HfV4In [F-43m] by r2SCAN meta-GGA → net moment 0.00 μB/formula unit
MgThF6 [Fm-3m, no. 225] by PBE0 → net moment 0.00 μB/formula unit
Cs3Sr2Cl7 [I4/mmm, no. 139] by HSE06 hybrid DFT → net moment 0.00 μB/formula unit
CrNiSi2 [P21] by r2SCAN meta-GGA (remark: the magnetic order is undecided) → net moment 0.90 μB/formula unit
cementite-type Fe3B by r2SCAN meta-GGA → net moment 7.18 μB/formula unit
Al4SiO8 [F-43m, no. 216] by r2SCAN meta-GGA → net moment 0.00 μB/formula unit
AgBiTi2O6 [R3, no. 146] by HSE06 hybrid DFT → net moment 0.00 μB/formula unit
Ta3TiV2Cu2 [Pmm2, no. 25] by r2SCAN meta-GGA (remark: another spin order may be lower) → net moment 1.63 μB/formula unit
TiW3Re4 [Im-3m, no. 229] by r2SCAN meta-GGA → net moment 0.00 μB/formula unit
Cr3Ge [Pm-3n, no. 223] by r2SCAN meta-GGA → net moment 0.00 μB/formula unit
Zr2TiCu2In3 [Amm2, no. 38] by HSE03 (remark: another spin order may be lower) → net moment 0.70 μB/formula unit
TlSb31O48 [P1] by r2SCANh → net moment 0.00 μB/formula unit
ZrO2 [P21/m, no. 11] by DFT (PBE) → net moment 0.00 μB/formula unit
Li2SnS3 [C2/c, no. 15] by r2SCAN+rVV10 → net moment 0.00 μB/formula unit
MoReS3Te [P3m1, no. 156] by PBE+D3(BJ) → net moment 0.26 μB/formula unit
SiAs2Se5 [C2] by r2SCAN+rVV10 → net moment 0.00 μB/formula unit
Ga3AlO6 [Cm, no. 8] by r2SCANh → net moment 0.00 μB/formula unit
BiRu2O6 [P-31m, no. 162] by HSE06 hybrid DFT (remark: the magnetic order is undecided) → net moment 0.00 μB/formula unit
ThAsSe [P4/nmm, no. 129] by r2SCAN meta-GGA → net moment 0.00 μB/formula unit
LiTcO4 [Cmcm, no. 63] by DFT (PBE) → net moment 0.00 μB/formula unit
MgNi7 [Fm-3m, no. 225] by r2SCAN meta-GGA → net moment 4.12 μB/formula unit
MgHgTe2 [I-42d, no. 122] by r2SCAN+rVV10 → net moment 0.00 μB/formula unit
D03-ordered Fe3Al by r2SCAN+SOC → net moment 7.49 μB/formula unit
YFe3 [R-3m, no. 166] by r2SCAN0 → net moment 7.6 μB/formula unit
BiSI [P3m1, no. 156] by r2SCAN+rVV10 → net moment 0.00 μB/formula unit
Nb2V3MoFe3 [Imma, no. 74] by r2SCAN meta-GGA → net moment 5.28 μB/formula unit
Ba2CoWO6 [Fm-3m, no. 225] by WC (remark: other calculations of this phase find no net moment) → net moment 3.00 μB/formula unit
LuBO3 [Cmcm, no. 63] by PBE0 → net moment 0.00 μB/formula unit
HfV [P-6m2, no. 187] by DFT (PBEsol) (remark: another spin order may be lower) → net moment 1.08 μB/formula unit
MnRhBe2 [Fm-3m, no. 225] by DFT (PBE) → net moment 3.09 μB/formula unit
tetragonal BaC2 [I4/mmm, no. 139] by r2SCAN+rVV10 → net moment 0.00 μB/formula unit
HgTe [Pmma, no. 51] by r2SCAN+rVV10 → net moment 0.00 μB/formula unit